Calculated properties

When CdZn2As2 (R-3m) is calculated with HSE, the calculated band gap is 0.00 eV.

We ran HSE on MoIn2TeO8 (Cmmm) and found that its calculated band gap is 0.30 eV.

We ran r²SCAN on MnSc2Si2 (P4/mbm) and found that its calculated band gap is 0.00 eV.

We ran PBEsol+U+D3 on Ag2O3 (Fdd2) and found that its calculated band gap is 0.26 eV.